Computed values

Calculations on Sr₂Ru₄Ge₂AsP (Amm2) (biaxial ε∥ = -1%, (100) plane) with HSEsol+SOC yield a calculated band gap Eg of 0.00 eV. With HSE06, we obtain for Sr₈MgMn₆O₂₀ (P1) a largest unsigned sphere-projected magnetic moment among manganese sites of 3.27 Bohr magnetons. With r²SCAN, from the optical spectrum, we obtain for Ir3Pt (R-3m) an intraband plasma frequency of 8.25 eV. Calculations on YMg₂As₂ (P3̄m1) with r2SCAN yield a plasma energy ħω_p of 3.87 eV, an rms band velocity at the Fermi level of 6.55 ×10⁵ m/s, a ρλ of 22.0 ×10⁻¹⁶ Ω m², a lowest plasma frequency ωp of 0.85 eV, a Drude plasma energy (maximum over directions) of 4.70 eV and a ρλ along the most favorable axis of 14.9 ×10⁻¹⁶ Ω m². With r²SCAN+U, we obtain for BiMgFeO₅ (P2₁/c) a magnetization M of 0.00 μB/atom. With r2SCAN, we obtain for SrCaPtGa (Amm2) a ⟨q_Bader⟩(Sr) of 1.32 e, a ⟨q_Bader⟩(Ca) of 1.35 e, a ⟨q_Bader⟩(Pt) of -1.89 e and a ⟨q_Bader⟩(Ga) of -0.77 e. Calculations on MgFe₄ (I4/m) with r2SCAN yield a maximum magnetic moment on an individual atom of 2.78 Bohr magnetons, a Js of 1.84 T, an unsigned degree of spin polarisation at EF of 56 % and an energy of the lowest non-ferromagnetic order relative to the ferromagnetic state of 61 meV per magnetic atom. Calculations on HfFeAs (Pnma) with r2SCAN yield a mean atomic volume of 15.5 Å3/atom. Calculations on Cu₂GeO₃ (Pmmn) with r²SCAN+U+rVV10 yield a magnetization M of 0.00 μB/atom. Calculations on InMnVBr6 (P312) with HISS yield a magnetization M of 0.78 μB/atom. Calculations on Pb₃SnSe₃Te (R3m) (biaxial ε∥ = -1%, (0001) plane) with GFN1-xTB (tight binding) yield a strain energy of 1.355 meV atom⁻¹ and a mean biaxial stress (tension positive) of -0.824 GPa. With r²SCAN+rVV10, we obtain for Bi₃TeBr₇ (P3m1) a principal component of the electric field gradient at the bismuth site of -41.5 ×10²¹ V/m², an EFG asymmetry parameter η at the Bi site of 0.02, a modulus of the bismuth nuclear quadrupole coupling e²Qq/h of 424 MHz, a highest zero-field quadrupole resonance frequency of the Bi nuclei of 70.6 MHz, a principal component of the electric field gradient at the tellurium site of 5.63 ×10²¹ V/m² and an EFG asymmetry parameter η at the Te site of 0.00. Calculations on iron(III) arsenate (Pmn2₁) with r²SCAN+U yield an E(VB) − E(VB−1) in the spin channel of the valence-band maximum of 0.03 eV. With r²SCAN+rVV10, we obtain for P4/mmm Sr2Nb5O9(001) on C2/m Ga2O3(100) a minimum distance across the interface d_min of 2.12 angstrom and an interfacial dipole energy of -1.04 eV. With rVV10, we obtain for GST-124 (R3m) (biaxial ε∥ = +2%, (0001) plane) a mean atomic volume of 34.0 Å3/atom. Calculations on Na₃CeRh₂Se₆ (C2/m) with r2SCAN yield an E_f of -1.15 eV/atom.